DFT results

[DFT (r2SCAN)] Pd5IrZr6 in #71: DOS at the Fermi level (SOC included) = 0.92 per eV per atom
[DFT (r2SCAN)] Sn3PdBa in #107: DOS at the Fermi level (SOC included) = 0.34 per eV per atom
[DFT (r2SCAN)] Sc4SbN2S in #187: DOS at the Fermi level (SOC included) = 0.54 per eV per atom
[DFT (r2SCAN)] Rh2Nb3Ta3 in #25: DOS at the Fermi level (SOC included) = 0.47 per eV per atom, cohesive energy Ec including the spin-orbit interaction = 6.86 eV/atom
[DFT (r2SCAN)] Sn2GaMg in #65: DOS at the Fermi level (SOC included) = 0.41 per eV per atom
[r2SCAN+rVV10] PtNb2Se6 in #12: DOS at the Fermi level (SOC included) = 0.35 per eV per atom
[r2SCAN+rVV10] Sc4SbTe3 in #139: DOS at the Fermi level (SOC included) = 0.58 per eV per atom
[r2SCAN+rVV10] LaCa3Te4 in #65: DOS at the Fermi level (SOC included) = 0.29 per eV per atom
[r2SCAN+rVV10] La5SrTe6 in #12: DOS at the Fermi level (SOC included) = 0.58 per eV per atom
[DFT (r2SCAN)] VTa4Ge3 in #140: DOS at the Fermi level (SOC included) = 0.37 per eV per atom
[r2SCAN+rVV10] HfTe2 in #186: DOS at the Fermi level (SOC included) = 0.22 per eV per atom
[DFT (r2SCAN)] NpB4 in #127: DOS at the Fermi level (SOC included) = 0.23 per eV per atom
[DFT (r2SCAN)] AuPdV in #107: DOS at the Fermi level (SOC included) = 0.45 per eV per atom
[r2SCAN+rVV10] V3TiTe8 in #166: DOS at the Fermi level (SOC included) = 0.33 per eV per atom
[DFT (r2SCAN)] NbPtCu in P-6m2: DOS at the Fermi level (SOC included) = 0.64 per eV per atom, cohesive energy Ec including the spin-orbit interaction = 5.56 eV/atom
[DFT (r2SCAN)] SnCu3Se3S in #8: DOS at the Fermi level (SOC included) = 0.48 per eV per atom
[DFT (r2SCAN)] tetragonal IrV: DOS at the Fermi level (SOC included) = 0.82 per eV per atom, cohesive energy Ec including the spin-orbit interaction = 6.07 eV/atom
[DFT (r2SCAN)] Ga2PtMgBa in #44: DOS at the Fermi level (SOC included) = 0.42 per eV per atom
[DFT (r2SCAN)] PuAs in #221: DOS at the Fermi level (SOC included) = 1.41 per eV per atom
[DFT (r2SCAN)] CoPtZnGa in F-43m: DOS at the Fermi level (SOC included) = 0.21 per eV per atom
[DFT (r2SCAN)] Os2U in #194: DOS at the Fermi level (SOC included) = 1.28 per eV per atom
[DFT (r2SCAN)] IrCo2Ta in #119: DOS at the Fermi level (SOC included) = 0.77 per eV per atom, cohesive energy Ec including the spin-orbit interaction = 6.07 eV/atom
[DFT (r2SCAN)] UBiNa2O6 in #14: DOS at the Fermi level (SOC included) = 0.41 per eV per atom
[DFT (r2SCAN)] MoVSb4 in #8: DOS at the Fermi level (SOC included) = 0.22 per eV per atom